formula	symmetry	method	maximum PM-phase persistent d-shell moment [μB]	highest instantaneous on-site magnetic moment of the d electrons [μB]
tetragonal RhCu$_{2}$Al$_{3}$	P4/mmm	PBEsol+DMFT	0.069	1.082